Simulation summary

With r²SCAN, we obtain for ZrTiRh2Sb2 (space group Pm) a conventional cell volume of 477.6 Å³ and a number of formula units Z of 4.
With GGA-PBEsol, we obtain for CdMgZn2O4 (space group Amm2) a conventional cell volume of 215.4 Å³, a number of formula units Z of 2 and a volume per atom of 13.46 Å³.
Calculations on Rb3ErTm2Te6 (space group C2/m) with r²SCAN+rVV10 yield a conventional cell volume (Z = 2) of 860.9 Å³.
Calculations on KIF2 (space group R-3m) with GGA-PBE yield a conventional cell volume (hexagonal axes) of 331.1 Å³ and a number of formula units Z of 3.